Q: What does r²SCAN give for Ba2Pd6SnSi (C2/m)?
A: The Ba 5p electron count per atom (filled states) is 6.0, the mean energy of the filled barium 5p states measured from the Fermi level is -13.60 eV, the Pd 4d electron count per atom (filled states) is 9.5, the mean energy of the filled palladium 4d states measured from the Fermi level is -2.91 eV, the Sn 5s electron count per atom (filled states) is 1.4 and the mean energy of the filled tin 5s states measured from the Fermi level is -7.94 eV.

Task: estimate the r²SCAN result for Sb2ZnZr (Amm2).
Answer: Sb 5p electron count per atom (filled states) 3.7 and mean energy of the filled antimony 5p states measured from the Fermi level -2.69 eV

Q: What does r²SCAN give for CoMnPtTi (F-43m)?
A: The Pt 5d electron count per atom (filled states) is 8.9 and the mean energy of the filled platinum 5d states measured from the Fermi level is -4.56 eV.

Task: estimate the r²SCAN result for AsPZn3 (P2_1/m).
Answer: P 3p electron count per atom (filled states) 4.6 and VBM-referenced center of mass of the occupied P 3p partial DOS -3.40 eV

Task: estimate the r²SCAN result for MoPd6Pt2 (C2/m).
Answer: Mo 4d electron count per atom (filled states) 4.9, mean energy of the filled molybdenum 4d states measured from the Fermi level -3.41 eV, Pd 4d electron count per atom (filled states) 9.2, mean energy of the filled palladium 4d states measured from the Fermi level -2.93 eV, Pt 5d electron count per atom (filled states) 8.9 and mean energy of the filled platinum 5d states measured from the Fermi level -3.44 eV

Q: What does r²SCAN give for BiPtZr6 (Pm-3)?
A: The Bi 6p electron count per atom (filled states) is 3.5 and the mean energy of the filled bismuth 6p states measured from the Fermi level is -3.85 eV.

Q: What does r²SCAN give for CuIrZn2 (Cmmm)?
A: The Ir 5d electron count per atom (filled states) is 8.5, the mean energy of the filled iridium 5d states measured from the Fermi level is -2.78 eV, the Cu 3d electron count per atom (filled states) is 9.8, the mean energy of the filled copper 3d states measured from the Fermi level is -3.29 eV, the Zn 3d electron count per atom (filled states) is 10 and the mean energy of the filled zinc 3d states measured from the Fermi level is -7.53 eV.

Q: What does r²SCAN give for Cu4Ga2Sc3 (C2/m)?
A: The Ga 4p electron count per atom (filled states) is 2.9 and the mean energy of the filled gallium 4p states measured from the Fermi level is -2.52 eV.

Q: What does r²SCAN give for MgRh6Y5 (Immm)?
A: The Y 4d electron count per atom (filled states) is 2.0, the mean energy of the filled yttrium 4d states measured from the Fermi level is -2.55 eV, the Rh 4d electron count per atom (filled states) is 8.5 and the mean energy of the filled rhodium 4d states measured from the Fermi level is -2.38 eV.

Task: estimate the r²SCAN result for CdO6PbTe (P-31c).
Answer: Te 5s electron count per atom (filled states) 0.7, VBM-referenced center of mass of the occupied Te 5s partial DOS -9.34 eV, Te 5p electron count per atom (filled states) 1.2, VBM-referenced center of mass of the occupied Te 5p partial DOS -4.88 eV, O 2p electron count per atom (filled states) 5.0 and VBM-referenced center of mass of the occupied O 2p partial DOS -2.14 eV

Task: estimate the r²SCAN+rVV10 result for C4H6HgN8 (I41/a).
Answer: Hg 5d electron count per atom (filled states) 9.9, VBM-referenced center of mass of the occupied Hg 5d partial DOS -4.82 eV, C 2p electron count per atom (filled states) 2.7, VBM-referenced center of mass of the occupied C 2p partial DOS -4.27 eV, N 2p electron count per atom (filled states) 3.4 and VBM-referenced center of mass of the occupied N 2p partial DOS -3.58 eV

Task: estimate the r²SCAN result for Ag5La6Sb (Immm).
Answer: Sb 5s electron count per atom (filled states) 1.5, mean energy of the filled antimony 5s states measured from the Fermi level -9.48 eV, Sb 5p electron count per atom (filled states) 3.6 and mean energy of the filled antimony 5p states measured from the Fermi level -2.67 eV